{"formula": "Ta-Pb compound Ta3Pb", "sg": "No. 123", "xc": "DFT-r2SCAN", "lowest optical phonon at the zone centre (negative if imaginary) [cm⁻¹]": 109.4}
{"formula": "niobia", "sg": "No. 59", "measured": "Nb2O5 (amorphous): thermal conductivity = 1.1 W/(m K) (film, 298 K, after heating to 500 C, picosecond thermoreflectance)", "xc": "DFT-PBEsol", "lowest optical phonon at the zone centre (negative if imaginary) [cm⁻¹]": 37.47, "mean lattice thermal conductivity at 300 K [W/(m K)]": 9.040, "mean lattice thermal conductivity at 300 K with a single isotope of each element [W/(m K)]": 9.044}